Computed values

| formula | symmetry | method | density of states at the Fermi level with spin-orbit coupling [per eV per atom] | cohesive energy including spin-orbit coupling [eV per atom] |
|---|---|---|---|---|
| ScHf7 | Immm | DFT (r2SCAN) | 0.45 | 5.75 |